Simulation summary

- Ba6PtAs2N (P21/c): r2SCAN+rVV10 minimum barium–nitrogen bond distance d_min 2.72 angstrom, minimum barium–platinum bond distance d_min 3.08 angstrom, minimum barium–arsenic bond distance d_min 3.27 angstrom
- C16H24N6O10 (P-1, no. 2): r2SCAN+rVV10 C–C nearest-neighbor distance 1.38 angstrom
- AlLiP4O12 (Pbcn, no. 60): r²SCAN minimum phosphorus–oxygen bond distance d_min 1.47 angstrom, minimum aluminum–oxygen bond distance d_min 1.88 angstrom, minimum lithium–oxygen bond distance d_min 1.88 angstrom
- intermetallic Ni4Pt5Zn (P4/mmm, no. 123): r²SCAN minimum nickel–platinum bond distance d_min 2.62 angstrom, minimum platinum–zinc bond distance d_min 2.68 angstrom